Calculated properties

Formula & Symmetry & Case & Functional & Remark & Result \\
\hline
triclinic Ni$_7$Co$_4$Fe & P$\bar{1}$ & - & PBEsol+DMFT at 600 K with a fixed double counting, paramagnetic & - & calculated paramagnetic-phase band gap from dynamical mean-field theory 0.0 eV; maximum DMFT instantaneous local moment √⟨m_z²⟩ 2.71 μ_B; largest screened local moment along one axis from paramagnetic DMFT 2.45 μ_B \\
orthorhombic Ga$_2$Sr$_2$Ge$_3$ & Cmcm & - & DFT (r2SCAN) & - & E$_f$ -0.42 eV per atom \\
monoclinic V$_2$Mg$_2$O$_7$ & C2/m & (110) face, slab thickness = 5.0 Å & DFT (r2SCAN) & - & CBM depth below vacuum 4.66 eV \\
trigonal Ga$_2$InN$_3$ & P3m1 & ε$_{biax}$ = +1.2% in the (0001) plane & DFT (PBEsol) & - & atomic volume 12.9 Å³ per atom \\
C17H10AgF5N4O2 & P-1 & C vacancy, site 2i at 0.12 0.54 0.41, in equilibrium with the phases into which the crystal would decompose & r2SCAN+rVV10 with HSE06 band edges & - & formation energy E$_f$ of the defect with charge 0 for a Fermi level at the top of the valence band 0.79 eV; formation energy E$_f$ of the defect with charge -1 for a Fermi level at the top of the valence band 3.99 eV \\
monoclinic AgScS$_2$O$_8$ & C2/m & (110) face, terminated by O over S and O, from the bulk band edges & hybrid DFT (HSE06) & - & CBM depth below vacuum 4.61 eV \\
Y4ZnBi & F-43m & - & DFT (r2SCAN) & - & average net Bader charge per Y atom 1.14 e; average net Bader charge per Zn atom -2.31 e; average net Bader charge per Bi atom -1.97 e \\
monoclinic MgCaF$_4$ & C2/c & - & hybrid DFT (HSE06) & - & calculated E$_g$ (direct) 9.33 eV; calculated E$_g$ (with SOC) 9.29 eV \\
orthorhombic Zn$_2$Cd$_3$TeSe$_4$ & Imm2 & - & HSE06+D3 & - & atomic volume 26.3 Å³ per atom \\
Nb4VMo & P-3m1 & - & DFT (r2SCAN) & - & m(V) 1.01 μ_B; m(Mo) -0.04 μ_B \\
MgZn3Po4 & P-43m & - & hybrid DFT (HSE06) & - & elastic constant C$_{44}$ 21.58 GPa; ν$_H$ 0.311; polycrystalline P-wave velocity 3.011 km/s; polycrystalline transverse sound velocity 1.577 km/s; elastic-constant Debye temperature T$_D$ 163.3 K \\
orthorhombic Cu$_2$Y & Imma & - & DFT (r2SCAN) & - & average self-force constant of Y 86 N/m; average self-force constant of Cu 78 N/m \\
monoclinic UK$_2$Cl$_8$ & C2/m & - & hybrid DFT (HSE06) & - & calculated E$_g$ (direct) 1.51 eV; calculated E$_g$ (with SOC) 1.24 eV; calculated direct band gap with SOC 1.27 eV \\
triclinic C$_{14}$H$_{16}$N$_2$O$_8$Zn & P$\bar{1}$ & - & r2SCAN+rVV10 shifted to the HSE06 gap & - & calculated absorption onset energy minus bandgap 0.19 eV; photon energy hν at the 10 per micron onset of direct absorption 3.11 eV; direct-transition absorption coefficient α(589 nm) 0.00 per μm; η$_{max}$ of an ideal 0.5 μm thick solar cell (direct transitions only) 3.6 % \\
K2UGeO6 & P42/m & - & DFT (r2SCAN) & has imaginary modes & frequency of the most unstable phonon mode -25 cm-1; frequency of the highest phonon mode 881 cm-1; highest zone-center longitudinal optical phonon frequency 870 cm-1 \\
monoclinic TiPoO$_4$ & P2$_1$ & - & r2SCANh & - & calculated E$_g$ (direct) 3.69 eV; calculated E$_g$ (with SOC) 2.90 eV; ρ$_{calc}$ 7.41 g/cm^3; ΔE vs. competing phases 87 meV/atom \\